crystal; symmetry; system; method; remark; calculated band gap [eV]
HoMo2O9Sb; C2/c; -; HSE; 4f levels left out; 4.21
melilite-type Be2GeO7Pr2; -; -; HSE; not the ground state; 4.35
Ag2CaGa4Y; Amm2; under uniaxial strain of -1.5% in the [100] direction; LAK; -; 0.00
V4CoNi3Cu4; P2/m; -; r²SCAN; -; 0.00
CMoNTa; Pmn21; in the unit cell of TaNbCN; rev-vdW-DF2; -; 0.00
BaInNi2; R-3m; -; r²SCAN; -; 0.00
SrAs3 (strontium triarsenide); C2/m; -; HSE; -; 0.39
Al2CoHf2Ir2Ni; P-4m2; under uniaxial strain of +2% in the [100] direction; GGA-PBEsol; -; 0.00
Ag2Al3Ni; P3m1; -; r²SCAN; -; 0.00
Ag4HfSc3; P4/mmm; -; TM; -; 0.00
C18H16N2S3; C2/c; -; HSE; -; 4.32
GeLi2S2Se2Sr; C2; +2% isotropic strain within the (001) plane; HSE; -; 2.61